compound & symmetry & method & log-log slope of magnetic moment versus volume & bulk modulus [GPa] \\
\hline
monoclinic Nb3 S4 & C2/m & r2SCAN & 1.68 & 109 \\